Y3NbPt12 (P4/mmm)
functional: r²SCAN
energy above the convex hull: 0.0 meV atom⁻¹
energy of cohesion: 6.42 eV/atom
DOS(E_F): 0.43 per eV per atom
γ_bare: 16.3 mJ/(mol K²)
ρ: 16.69 g/cm3
SOC-corrected formation energy: -0.944 eV/atom

Sr2ScAlS5 (Cmc2_1)
functional: r²SCAN
heat capacity at 50 K and constant volume: 48.6 J/(mol K)
heat capacity at 100 K and constant volume: 117.9 J/(mol K)
heat capacity at 200 K and constant volume: 181.8 J/(mol K)
heat capacity at 298 K and constant volume: 202.5 J/(mol K)
heat capacity at 600 K and constant volume: 218.7 J/(mol K)
heat capacity at 1000 K and constant volume: 222.3 J/(mol K)

Heusler ZrPd2In
functional: PBEsol+DMFT
electronic specific-heat coefficient γ: 6.520 mJ/(mol K²)

NiSn2Te3 (P6_3/mmc)
functional: PET-MAD, harmonic, at constant volume, on a structure that the potential relaxed and DFT didn't
harmonic phonon heat capacity at 298 K calculated with a machine-learned potential: 144.6 J/(mol K)

thallium nickelate (TlNiO3) (Pnma)
functional: r2SCAN+U
energy above the convex hull: 54 meV atom⁻¹
DOS(E_F): 0.14 per eV per atom
γ_bare: 1.60 mJ/(mol K²)
ρ: 9.62 g/cm3
SOC-corrected formation energy: -0.862 eV/atom

Li2RhGa (F-43m)
functional: a learned potential, quasi-harmonic to first order, at constant pressure, without any electrons' part, on a structure that the potential relaxed and DFT didn't
molar heat capacity C_p at 300 K using a machine-learning force field: 88.0 J/(mol K)

Ni15CuGe4 (P4/mmm)
functional: r²SCAN
energy above the convex hull: 22 meV atom⁻¹
energy of cohesion: 4.63 eV/atom
DOS(E_F): 0.70 per eV per atom
γ_bare: 33.2 mJ/(mol K²)
ρ: 9.34 g/cm3

TiCoGe2 (P4/nmm)
functional: PBEsol+DMFT
electronic specific-heat coefficient γ: 7.056 mJ/(mol K²)

YRuZn2 (I4/mmm), (100) surface plane, 4.0 Å film
functional: PBEsol+DMFT
electronic specific-heat coefficient γ: 9.392 mJ/(mol K²)

Fe79Co6B8P7 glass
functional: r²SCAN
remark: a learned potential made the glass
lattice vibrational entropy at 300 K: 3.28 k_B per atom
zero-point energy: 42.4 meV atom⁻¹

VZn2 (I4/mmm)
functional: r²SCAN
energy above the convex hull: 0.0 meV atom⁻¹
energy of cohesion: 2.66 eV/atom
DOS(E_F): 0.31 per eV per atom
γ_bare: 2.19 mJ/(mol K²)
ρ: 7.28 g/cm3

Ti8C5O3 (R-3m)
functional: r²SCAN
energy above the convex hull: 5 meV atom⁻¹
energy of cohesion: 6.98 eV/atom
DOS(E_F): 0.34 per eV per atom
γ_bare: 13.0 mJ/(mol K²)
ρ: 5.10 g/cm3

TaMo2GaB4 (Pmmm)
functional: r2SCAN, harmonic, at constant volume
lattice specific heat at 298 K in the harmonic approximation (r2SCAN): 144.0 J/(mol K)

ZrRhPdZn (I-4m2)
functional: r²SCAN
energy above the convex hull: 15 meV atom⁻¹
energy of cohesion: 4.93 eV/atom
DOS(E_F): 0.32 per eV per atom
γ_bare: 3.04 mJ/(mol K²)
ρ: 9.68 g/cm3

Ca2Au9Bi (R-3m)
functional: r²SCAN
energy above the convex hull: 55 meV atom⁻¹
energy of cohesion: 3.49 eV/atom
DOS(E_F): 0.25 per eV per atom
γ_bare: 7.2 mJ/(mol K²)
ρ: 13.66 g/cm3
SOC-corrected formation energy: -0.388 eV/atom

gallium arsenide (GaAs) (P6_3/mmc)
functional: PBEsol
lowest optical phonon frequency at Γ (imaginary shown as negative): 90.74 cm-1
α_V/3 (300 K): 19.74 10⁻⁶/K
linear thermal expansivity normal to the c-axis at 300 K: 12.06 10⁻⁶/K
α_c at 300 K: 35.11 10⁻⁶/K
Grüneisen parameter at 300 K: 2.187
molar heat capacity at constant pressure and 300 K: 50.98 J/(mol K)
observed: GaAs (F-43m): linear thermal expansion coefficient = 6 10⁻⁶/K (298 K), Grüneisen parameter = 0.75 (high-temperature value, thermal expansion); GaAs (cubic, F-43m): linear thermal expansion coefficient = 5.9 10⁻⁶/K; GaAs (zincblende, F-43m): heat capacity = 50.6 J/(mol K) (300 K)

ScHfRuZn (P4mm)
functional: r²SCAN
energy above the convex hull: 74 meV atom⁻¹
energy of cohesion: 5.10 eV/atom
DOS(E_F): 0.44 per eV per atom
γ_bare: 4.16 mJ/(mol K²)
ρ: 9.25 g/cm3
SOC-corrected formation energy: -0.564 eV/atom

ScPd8Sn2 (Immm)
functional: r²SCAN
energy above the convex hull: 34 meV atom⁻¹
energy of cohesion: 4.55 eV/atom
DOS(E_F): 0.33 per eV per atom
γ_bare: 8.6 mJ/(mol K²)
ρ: 10.21 g/cm3
SOC-corrected formation energy: -0.603 eV/atom

amorphous W56Pd5N39
functional: r²SCAN
remark: a learned potential made the glass
lattice vibrational entropy at 300 K: 3.15 k_B per atom
zero-point energy: 55.5 meV atom⁻¹

TiTaCo4Ag2 (P-4m2)
functional: PBEsol+DMFT
electronic specific-heat coefficient γ: 26.128 mJ/(mol K²)

Y3MgCuAu2In2 (Amm2)
functional: r²SCAN
energy above the convex hull: 0.0 meV atom⁻¹
energy of cohesion: 4.01 eV/atom
DOS(E_F): 0.54 per eV per atom
γ_bare: 11.34 mJ/(mol K²)
ρ: 8.17 g/cm3
SOC-corrected formation energy: -0.742 eV/atom

Ba4BiAs2 (I-42d)
functional: r2SCAN+rVV10
energy above the convex hull: 58 meV atom⁻¹
energy of cohesion: 3.76 eV/atom
DOS(E_F): 1.09 per eV per atom
γ_bare: 17.99 mJ/(mol K²)
ρ: 5.78 g/cm3
SOC-corrected formation energy: -1.270 eV/atom

amorphous Sb49Te32S19
functional: r2SCAN+rVV10
remark: a learned potential made the glass
lattice vibrational entropy at 300 K: 5.56 k_B per atom
zero-point energy: 21.4 meV atom⁻¹

ZrCuSi (I4/mmm)
functional: r²SCAN
energy above the convex hull: 5 meV atom⁻¹
energy of cohesion: 5.45 eV/atom
DOS(E_F): 0.31 per eV per atom
γ_bare: 2.22 mJ/(mol K²)
ρ: 6.49 g/cm3